Computed values

FeF3 (R-3) by r2SCAN+U+rVV10 => energy above the convex hull 124 meV atom⁻¹, ρ 3.52 g/cm^3; vs measured: FeF3 (hexagonal): density 3.52 g/cm³